First-principles data

Zr₄N₃(100) surface [I4/mmm, No. 139], top layer Zr₄N₃, then Zr₄N₃ by r2SCAN => surface formation energy 1.59 J m⁻²
Zr₆CO₂(101̄0) surface [P3̄1m, No. 162], 19.5 Å film by LDA (remark: doubtful: it includes the strain energy of another functional's geometry) => surface formation energy 1.85 J m⁻²
NaZr₆N₃S₆(0001) surface [P3̄1m, No. 162] by r2SCAN => surface formation energy 0.24 J m⁻²
Ti2N2S [P63/mmc], (0001) surface, ending in half a plane of S over Ti by r2SCAN => surface formation energy 0.77 J m⁻²
Co2FeAl [Fm-3m], (111) surface by r2SCAN => surface formation energy 2.98 J m⁻²
CdAlSbSe(011̄8) surface [R3m, No. 160] by r2SCAN+rVV10 => surface formation energy 0.64 J m⁻²
MnNb₃Se₆(101̄0) surface [P6₃22, No. 182], top layer half a plane of Nb₂Se₄, then MnNb₂Se₄ by r2SCAN => surface formation energy 1.14 J m⁻²
LiInSi₂O₆(001) surface [C2/c, No. 15], 7.6 Å film by r2SCAN+D4 (remark: doubtful: it includes the strain energy of another functional's geometry) => surface formation energy 1.70 J m⁻²
CaNiGe₂(100) surface [Cmcm, No. 63], top layer CaNiGe₂, then CaNiGe₂ by r2SCAN => surface formation energy 1.05 J m⁻²
NaCa₇(O₂)₈(011̄) surface [P1, No. 1] by r2SCAN => surface formation energy 0.64 J m⁻²
stannite Cu₂ZnSnS₄(001) surface by r2SCAN+rVV10 (remark: may be polar) => surface formation energy 1.32 J m⁻²
Ta₅Al₃B(213̄0) surface [P6₃/mcm, No. 193] by r2SCAN => surface formation energy 2.57 J m⁻²